At the r2SCAN+rVV10 level, the (0001) surface of 2H-MoSe2 in P63/mmc shows a surface ionization potential of 5.36 eV.
According to r2SCAN+U, AcCoF6 in C2/m has a magnitude of the spin contribution to the cobalt magnetic moment in the presence of SOC of 3.12 μB.